{"formula": "Er2Fe2Si2C", "sg": "C2/m", "xc": "DFT (r2SCAN)", "stiffness coefficient c46 [GPa]": -0.7}
{"formula": "YRh2Sn", "sg": "I4/mmm", "xc": "DFT (r2SCAN)", "stiffness coefficient c11 [GPa]": 209, "stiffness coefficient c12 [GPa]": 117, "stiffness coefficient c13 [GPa]": 123, "stiffness coefficient c33 [GPa]": 195, "stiffness coefficient c44 [GPa]": 66.9, "stiffness coefficient c66 [GPa]": 92.8}